Computed values

Task: estimate the r2SCAN meta-GGA result for Ba6Nb2O11 [P1].
Answer: highest thickness-shear piezoelectric coupling K² 0.4 %, maximum effective transverse piezoelectric coefficient e_31,f 0.18 C/m2 and largest energy harvesting figure of merit e_31,f²/ε 0.17 GPa

Q: What does r²SCAN+U give for CoInTeO6 [P312]?
A: The highest thickness-shear piezoelectric coupling K² is 0.5 %, the maximum effective transverse piezoelectric coefficient e_31,f is 0.38 C/m2 and the largest energy harvesting figure of merit e_31,f²/ε is 1.5 GPa.

Task: estimate the r²SCAN+U and HSE06 result for triclinic VSc2MnO6 [P1].
Answer: highest thickness-shear piezoelectric coupling K² 3.8 %, maximum effective transverse piezoelectric coefficient e_31,f 0.90 C/m2 and largest energy harvesting figure of merit e_31,f²/ε 4.0 GPa

Q: What does r²SCAN+rVV10 and r²SCAN give for BiO(NO3) [Aem2]?
A: The highest thickness-shear piezoelectric coupling K² is 8.0 %, the maximum effective transverse piezoelectric coefficient e_31,f is 0.73 C/m2 and the largest energy harvesting figure of merit e_31,f²/ε is 2.9 GPa.

Task: estimate the r²SCAN and HSE06 result for La3CuO6 [Cmc21].
Answer: highest thickness-shear piezoelectric coupling K² 0.2 %, maximum effective transverse piezoelectric coefficient e_31,f 0.38 C/m2 and largest energy harvesting figure of merit e_31,f²/ε 0.83 GPa

Task: estimate the r²SCAN+rVV10 and r²SCAN result for cubic NbAg3S4 [P-43m].
Answer: highest thickness-shear piezoelectric coupling K² 0.3 %, maximum effective transverse piezoelectric coefficient e_31,f 0.05 C/m2 and largest energy harvesting figure of merit e_31,f²/ε 0.06 GPa

Q: What does r2SCAN meta-GGA give for orthorhombic HgMg2S3 [Fdd2]?
A: The highest thickness-shear piezoelectric coupling K² is 5.7 %, the maximum effective transverse piezoelectric coefficient e_31,f is 0.39 C/m2 and the largest energy harvesting figure of merit e_31,f²/ε is 1.8 GPa.

Task: estimate the r²SCAN+rVV10 and r²SCAN result for orthorhombic In2Te2S [Imm2].
Answer: highest thickness-shear piezoelectric coupling K² 9.7 %, maximum effective transverse piezoelectric coefficient e_31,f 0.28 C/m2 and largest energy harvesting figure of merit e_31,f²/ε 0.8 GPa

Task: estimate the r²SCAN+rVV10 and r²SCAN result for ZnInGaTeSe3 [P1].
Answer: highest thickness-shear piezoelectric coupling K² 1.4 %, maximum effective transverse piezoelectric coefficient e_31,f 0.20 C/m2 and largest energy harvesting figure of merit e_31,f²/ε 0.4 GPa

Q: What does r²SCAN+U and HSE06 give for triclinic MoInMg2O6 [P1]?
A: The highest thickness-shear piezoelectric coupling K² is 7.9 %, the maximum effective transverse piezoelectric coefficient e_31,f is 1.51 C/m2 and the largest energy harvesting figure of merit e_31,f²/ε is 12.7 GPa.

Q: What does r²SCAN+U and HSE06 give for rhombohedral YMn3B4O12 [R3]?
A: The highest thickness-shear piezoelectric coupling K² is 4.1 %, the maximum effective transverse piezoelectric coefficient e_31,f is 0.85 C/m2 and the largest energy harvesting figure of merit e_31,f²/ε is 7.6 GPa.

Task: estimate the r2SCAN meta-GGA result for hexagonal Sn3Ca2O8 [P6_3mc].
Answer: highest thickness-shear piezoelectric coupling K² 3.8 %, maximum effective transverse piezoelectric coefficient e_31,f 0.65 C/m2 and largest energy harvesting figure of merit e_31,f²/ε 6.0 GPa

Q: What does r2SCAN meta-GGA give for orthorhombic WLu2O6 [P2_12_12_1]?
A: The highest thickness-shear piezoelectric coupling K² is 1.6 %, the maximum effective transverse piezoelectric coefficient e_31,f is 0.70 C/m2 and the largest energy harvesting figure of merit e_31,f²/ε is 3.1 GPa.

Task: estimate the r2SCAN meta-GGA result for Y2Cu2O2TeSe [P4mm].
Answer: highest thickness-shear piezoelectric coupling K² 0.6 %, maximum effective transverse piezoelectric coefficient e_31,f 0.14 C/m2 and largest energy harvesting figure of merit e_31,f²/ε 0.12 GPa

Task: estimate the r²SCAN+rVV10 and r²SCAN result for ZnInAlTeSe3 [P1].
Answer: highest thickness-shear piezoelectric coupling K² 1.0 %, maximum effective transverse piezoelectric coefficient e_31,f 0.16 C/m2 and largest energy harvesting figure of merit e_31,f²/ε 0.28 GPa

Q: What does r²SCAN and HSE06 give for hexagonal CrBeNd3S7 [P6_3]?
A: The highest thickness-shear piezoelectric coupling K² is 4.2 %, the maximum effective transverse piezoelectric coefficient e_31,f is 0.55 C/m2 and the largest energy harvesting figure of merit e_31,f²/ε is 2.3 GPa.

Task: estimate the r2SCAN meta-GGA result for CuGa2AsSe2 [Cmc21].
Answer: highest thickness-shear piezoelectric coupling K² 1.1 %, maximum effective transverse piezoelectric coefficient e_31,f 0.39 C/m2 and largest energy harvesting figure of merit e_31,f²/ε 1.1 GPa

Q: What does r²SCAN+rVV10 and r²SCAN give for rhombohedral Cd4MgTe5 [R3m]?
A: The highest thickness-shear piezoelectric coupling K² is 0.7 %, the maximum effective transverse piezoelectric coefficient e_31,f is 0.12 C/m2 and the largest energy harvesting figure of merit e_31,f²/ε is 0.2 GPa.

Q: What does r²SCAN+rVV10 and r²SCAN give for orthorhombic HgMg3Se4 [Pmn2_1]?
A: The highest thickness-shear piezoelectric coupling K² is 4.2 %, the maximum effective transverse piezoelectric coefficient e_31,f is 0.38 C/m2 and the largest energy harvesting figure of merit e_31,f²/ε is 1.7 GPa.

Q: What does r²SCAN+rVV10 and r²SCAN give for rhombohedral Sb2Te2Se [R3m]?
A: The highest thickness-shear piezoelectric coupling K² is 5.6 %, the maximum effective transverse piezoelectric coefficient e_31,f is 2.87 C/m2 and the largest energy harvesting figure of merit e_31,f²/ε is 3.2 GPa.

Task: estimate the PBEsol+U result for tetragonal RuSnCrO6 [P4_2nm].
Answer: highest thickness-shear piezoelectric coupling K² 0.3 %, maximum effective transverse piezoelectric coefficient e_31,f 0.30 C/m2 and largest energy harvesting figure of merit e_31,f²/ε 0.48 GPa

Q: What does r²SCAN+U and HSE06 give for trigonal GaInNiF6 [P312]?
A: The highest thickness-shear piezoelectric coupling K² is 0.0 %, the maximum effective transverse piezoelectric coefficient e_31,f is 0.03 C/m2 and the largest energy harvesting figure of merit e_31,f²/ε is 0.02 GPa.

Q: What does r²SCAN+U and HSE06 give for rhombohedral FeV3P6O24 [R3]?
A: The highest thickness-shear piezoelectric coupling K² is 1.0 %, the maximum effective transverse piezoelectric coefficient e_31,f is 0.48 C/m2 and the largest energy harvesting figure of merit e_31,f²/ε is 1.2 GPa.

Q: What does r2SCAN meta-GGA give for orthorhombic bismuth zinc oxyborate [Pba2]?
A: The highest thickness-shear piezoelectric coupling K² is 1.6 %, the maximum effective transverse piezoelectric coefficient e_31,f is 0.43 C/m2 and the largest energy harvesting figure of merit e_31,f²/ε is 1.5 GPa.

Q: What does r²SCAN+rVV10 and r²SCAN give for tetragonal InCuGeSe4 [I-4]?
A: The highest thickness-shear piezoelectric coupling K² is 1.6 %, the maximum effective transverse piezoelectric coefficient e_31,f is 0.27 C/m2 and the largest energy harvesting figure of merit e_31,f²/ε is 0.7 GPa.

Q: What does r2SCAN meta-GGA give for orthorhombic SnPtS [Pca2_1]?
A: The highest thickness-shear piezoelectric coupling K² is 0.2 %, the maximum effective transverse piezoelectric coefficient e_31,f is 0.33 C/m2 and the largest energy harvesting figure of merit e_31,f²/ε is 0.5 GPa.